First-principles data

PtAg2Au6 [C2/m, No. 12] was studied in r2SCAN, where its plasma frequency equals 7.13 eV, its rms Fermi velocity equals 10.9 ×10⁵ m/s, its resistivity times mean free path equals 10.9 ×10⁻¹⁶ Ω m², its lowest plasma frequency equals 6.49 eV, its highest plasma frequency equals 7.44 eV and its resistivity times mean free path along best axis equals 9.93 ×10⁻¹⁶ Ω m².

Within r2SCAN, YMg2ZrAu4 [P4/mmm] is found to have a plasma frequency of 5.43 eV, a rms Fermi velocity of 6.51 ×10⁵ m/s, a resistivity times mean free path of 11.6 ×10⁻¹⁶ Ω m², a lowest plasma frequency of 5.41 eV, a highest plasma frequency of 5.44 eV and a resistivity times mean free path along best axis of 11.6 ×10⁻¹⁶ Ω m².